Computed values

With DFT-HSE06, we obtain for Ga in place of Si at the interface of SiO2 on 4H-SiC(0001) (1.74×10¹⁴ per cm²) (remark: includes band bending; an idealized interface; this method failed its lab check) a dopant-induced potential step at the SiO₂/SiC interface (positive when SiO₂ bands rise relative to SiC) of 0.09 eV.